Within DFT-r2SCAN, Y2InGe2 in P4/mbm, no. 127 is found to have an absorptive part of the interband relative permittivity at 3 eV of 19 and an absorptive part of the interband relative permittivity at 5 eV of 7.9.
Within DFT-r2SCAN, MgPdSn3 in C2/m, no. 12 is found to have an absorptive part of the interband relative permittivity at 3 eV of 14 and an absorptive part of the interband relative permittivity at 5 eV of 4.9.
Zr5Ge3P in P6_3/mcm, no. 193 was studied in DFT-r2SCAN, where its absorptive part of the interband relative permittivity at 3 eV equals 14 and its absorptive part of the interband relative permittivity at 5 eV equals 14.
Within DFT-r2SCAN, Li2In5 in P4/mbm is found to have an absorptive part of the interband relative permittivity at 0.5 eV of 214, an absorptive part of the interband relative permittivity at 0.75 eV of 92, an absorptive part of the interband relative permittivity at 1 eV of 54, an absorptive part of the interband relative permittivity at 1.25 eV of 35, an absorptive part of the interband relative permittivity at 1.5 eV of 25 and an absorptive part of the interband relative permittivity at 2 eV of 13.
Within DFT-r2SCAN, Ti3NbZn2 in P4/mmm, no. 123 is found to have an absorptive part of the interband relative permittivity at 3 eV of 13 and an absorptive part of the interband relative permittivity at 5 eV of 8.6.
CaRhCu4 in F-43m, no. 216 was studied in DFT-r2SCAN, where its absorptive part of the interband relative permittivity at 0.5 eV equals 52, its absorptive part of the interband relative permittivity at 0.75 eV equals 49, its absorptive part of the interband relative permittivity at 1 eV equals 50, its absorptive part of the interband relative permittivity at 1.25 eV equals 52, its absorptive part of the interband relative permittivity at 1.5 eV equals 36 and its absorptive part of the interband relative permittivity at 2 eV equals 19.
Within DFT-r2SCAN, Ba2PdIn4Ga3 in P-4m2, no. 115 is found to have an absorptive part of the interband relative permittivity at 3 eV of 12 and an absorptive part of the interband relative permittivity at 5 eV of 5.3.
Ba2Pd4ZnSb3 in P-4m2, no. 115 was studied in DFT-r2SCAN, where its absorptive part of the interband relative permittivity at 3 eV equals 6.7 and its absorptive part of the interband relative permittivity at 5 eV equals 6.4.